First-principles data

[r²SCAN+rVV10 with HSE06 band edges] GaSe2 (P1), As on Se's site, site 1a at 0.5 0.89 0.24, in the growth that favours it most: defect formation energy with EF halfway between the VBM and CBM = 0.80 eV
[r²SCAN with HSE06 band edges] pseudowollastonite-type BaGeO3 (C2/c), O vacancy, site 8f at 0.22 0.41 0.39, in the growth that favours it most (remark: further charges may be stable): defect formation energy with EF halfway between the VBM and CBM = 0.45 eV
[r²SCAN with HSE06 band edges] silver orthoborate (Ag3BO3) (No. 167), Ge substitutional on B, in equilibrium with the host's decomposition products: defect formation energy with EF halfway between the VBM and CBM = 2.64 eV
[r²SCAN with HSE06 band edges] MoMg3N4 (No. 31), Li substitutional on Mg, 2a site (0, 0.16, 0), in equilibrium with the host's decomposition products (remark: further charges may be stable): defect formation energy with EF halfway between the VBM and CBM = 1.32 eV
[r²SCAN with HSE06 band edges] GaAg2BSe4 (No. 82), Mg substitutional on Ga, in the growth limit that most favours this defect: defect formation energy with EF halfway between the VBM and CBM = 0.05 eV
[r²SCAN with HSE06 band edges] Sc2SrF8 (No. 12), interstitial F, in the growth limit that most favours this defect: defect formation energy with EF halfway between the VBM and CBM = 0.82 eV
[r²SCAN with HSE06 band edges] InF3 (R-3c), interstitial F, in the growth that favours it most: defect formation energy with EF halfway between the VBM and CBM = 1.36 eV
[r²SCAN+rVV10 with HSE06 band edges] BaSb2Se4 (No. 14), interstitial Sb, in the growth limit that most favours this defect (remark: further charges may be stable): defect formation energy with EF halfway between the VBM and CBM = 1.89 eV
[r²SCAN with HSE06 band edges] Ga2GeSe (No. 122), Pr substitutional on Ga, in the growth limit that most favours this defect: defect formation energy with EF halfway between the VBM and CBM = 2.87 eV
[r²SCAN with HSE06 band edges] octalithium plumbate (Li8PbO6) (No. 148), O vacancy, in the growth limit that most favours this defect (remark: further charges may be stable): defect formation energy with EF halfway between the VBM and CBM = 2.18 eV
[r²SCAN with HSE06 band edges] InGa3O6 (P-1), In vacancy, in the growth that favours it most: defect formation energy with EF halfway between the VBM and CBM = 5.86 eV
[r²SCAN+rVV10 with HSE06 band edges] beta-V2O5 (P21/m), interstitial O, in equilibrium with the phases into which the crystal would decompose: defect formation energy with EF halfway between the VBM and CBM = 1.53 eV